Calculated properties

rVV10 gives C$_{36}$H$_{32}$O$_{4}$ (space group P-1) (under 2 GPa pressure) a longest distance from H to its first shell of neighbours of 1.098 Å and a change in volume of -9.793 %.